DFT results

Fe₂In (space group Cmmm) | r2SCAN+rVV10 (remark: not the ground state) | net moment 0.00 μB/formula unit
Re₂Zr (space group Fd3̄m) | DFT-r2SCAN | net moment 0.00 μB/formula unit
Co₃Ge (space group Pm3̄m) | DFT (LDA) | net moment 1.08 μB/formula unit
InNTh₂ (space group P4/nmm) | DFT-r2SCAN | net moment 0.00 μB/formula unit